Computed values

* Er$_3$Pt [Pnma]: DFT (r2SCAN) DOS at E$_F$ 0.92 per eV per atom, unrenormalized Sommerfeld coefficient γ$_0$ 8.68 mJ/(mol K²), mass density 10.97 g/cm3, net non-4f magnetic moment 0.42 μB per formula unit, DFT+SOC formation energy -0.808 eV atom⁻¹
* amorphous Ni63Ti21P16: DFT (r2SCAN) (remark: a learned potential made the glass) electronic density of states at the Fermi energy 0.67 per eV per atom, Sommerfeld constant from the bare density of states 1.9 ×10⁻⁴ k_B/K per atom
* amorphous Ni56Ir28P16: DFT (r2SCAN) (remark: a learned potential made the glass) electronic density of states at the Fermi energy 1 per eV per atom, Sommerfeld constant from the bare density of states 2.9 ×10⁻⁴ k_B/K per atom
* TaTi glass (atomic ratio Ta:Ti = 76:24): DFT (r2SCAN) (remark: a learned potential made the glass; some cells are partly ordered) electronic density of states at the Fermi energy 0.95 per eV per atom, Sommerfeld constant from the bare density of states 2.6 ×10⁻⁴ k_B/K per atom
* ZrWSi glass (atomic ratio Zr:W:Si = 67:28:5): DFT (r2SCAN) (remark: a learned potential made the glass) electronic density of states at the Fermi energy 0.96 per eV per atom, Sommerfeld constant from the bare density of states 2.8 ×10⁻⁴ k_B/K per atom
* ZrTiB glass (atomic ratio Zr:Ti:B = 59:16:25): DFT (r2SCAN) (remark: a learned potential made the glass) electronic density of states at the Fermi energy 0.86 per eV per atom, Sommerfeld constant from the bare density of states 2.4 ×10⁻⁴ k_B/K per atom
* amorphous MoBP (atomic ratio Mo:B:P = 54:40:6): DFT (r2SCAN) (remark: a learned potential made the glass) electronic density of states at the Fermi energy 0.47 per eV per atom, Sommerfeld constant from the bare density of states 1.3 ×10⁻⁴ k_B/K per atom
* NiTiZr glass (atomic ratio Ni:Ti:Zr = 54:27:19): DFT (r2SCAN) (remark: a learned potential made the glass) electronic density of states at the Fermi energy 0.84 per eV per atom, Sommerfeld constant from the bare density of states 2.4 ×10⁻⁴ k_B/K per atom
* amorphous Cu75Y25: DFT (r2SCAN) (remark: a learned potential made the glass) electronic density of states at the Fermi energy 0.49 per eV per atom, Sommerfeld constant from the bare density of states 1.3 ×10⁻⁴ k_B/K per atom
* amorphous Zr71Ta19Cu10: DFT (r2SCAN) (remark: a learned potential made the glass; some cells are partly ordered) electronic density of states at the Fermi energy 1.1 per eV per atom, Sommerfeld constant from the bare density of states 3.0 ×10⁻⁴ k_B/K per atom
* NiWB glass (atomic ratio Ni:W:B = 50:22:28): DFT (r2SCAN) (remark: a learned potential made the glass) electronic density of states at the Fermi energy 0.58 per eV per atom, Sommerfeld constant from the bare density of states 1.7 ×10⁻⁴ k_B/K per atom
* amorphous Mo46Ni27W27: DFT (r2SCAN) (remark: a learned potential made the glass) electronic density of states at the Fermi energy 0.83 per eV per atom, Sommerfeld constant from the bare density of states 2.4 ×10⁻⁴ k_B/K per atom
* Ni$_7$W$_3$ glass: DFT (r2SCAN) (remark: a learned potential made the glass; some cells are partly ordered) electronic density of states at the Fermi energy 0.87 per eV per atom, Sommerfeld constant from the bare density of states 2.5 ×10⁻⁴ k_B/K per atom
* CuLa glass (atomic ratio Cu:La = 51:49): DFT (r2SCAN) (remark: a learned potential made the glass) electronic density of states at the Fermi energy 0.88 per eV per atom, Sommerfeld constant from the bare density of states 2.5 ×10⁻⁴ k_B/K per atom
* TaNiSi glass (atomic ratio Ta:Ni:Si = 76:12:12): DFT (r2SCAN) (remark: a learned potential made the glass) electronic density of states at the Fermi energy 0.74 per eV per atom, Sommerfeld constant from the bare density of states 2.0 ×10⁻⁴ k_B/K per atom
* Sm3GaC [Pm-3m]: DFT (r2SCAN) DOS at E$_F$ 0.25 per eV per atom, unrenormalized Sommerfeld coefficient γ$_0$ 3.00 mJ/(mol K²), mass density 7.15 g/cm3
* Er$_2$Mg [I4/mmm]: DFT (r2SCAN) DOS at E$_F$ 0.71 per eV per atom, unrenormalized Sommerfeld coefficient γ$_0$ 5.01 mJ/(mol K²), mass density 7.00 g/cm3, net non-4f magnetic moment 1.06 μB per formula unit
* WTaCu glass (atomic ratio W:Ta:Cu = 64:24:12): DFT (r2SCAN) (remark: a learned potential made the glass) electronic density of states at the Fermi energy 0.69 per eV per atom, Sommerfeld constant from the bare density of states 1.9 ×10⁻⁴ k_B/K per atom
* Ca$_6$Al$_3$Ga glass: DFT (r2SCAN) (remark: a learned potential made the glass) electronic density of states at the Fermi energy 0.61 per eV per atom, Sommerfeld constant from the bare density of states 1.7 ×10⁻⁴ k_B/K per atom
* ZrWBP glass (atomic ratio Zr:W:B:P = 69:19:7:5): DFT (r2SCAN) (remark: a learned potential made the glass) electronic density of states at the Fermi energy 0.91 per eV per atom, Sommerfeld constant from the bare density of states 2.5 ×10⁻⁴ k_B/K per atom
* ZrTi glass (atomic ratio Zr:Ti = 62:38): DFT (r2SCAN) (remark: a learned potential made the glass; some cells are partly ordered) electronic density of states at the Fermi energy 1.2 per eV per atom, Sommerfeld constant from the bare density of states 3.5 ×10⁻⁴ k_B/K per atom
* amorphous CuSiP (atomic ratio Cu:Si:P = 58:28:14): DFT (r2SCAN) (remark: a learned potential made the glass) electronic density of states at the Fermi energy 0.26 per eV per atom, Sommerfeld constant from the bare density of states 0.73 ×10⁻⁴ k_B/K per atom
* ZrAl glass (atomic ratio Zr:Al = 73:27): DFT (r2SCAN) (remark: a learned potential made the glass) electronic density of states at the Fermi energy 0.93 per eV per atom, Sommerfeld constant from the bare density of states 2.6 ×10⁻⁴ k_B/K per atom
* Ce6NbO12 [R-3]: r2SCAN+U DOS at E$_F$ 0.94 per eV per atom, unrenormalized Sommerfeld coefficient γ$_0$ 42.0 mJ/(mol K²), mass density 6.45 g/cm3